DFT results

[r2SCAN] W5NiIr4 (P4/m): magnetic moment = 0.00 μB/atom